Calculated properties

Si7C (P-43m) / r2SCAN / volume: 17.3 Å³ per atom
monoclinic gallium sesquioxide, Sn_Ga-Ge_Ga associate / HSE06 (remark: shallow levels aren't counted) / only thermodynamically stable charge state: 2 e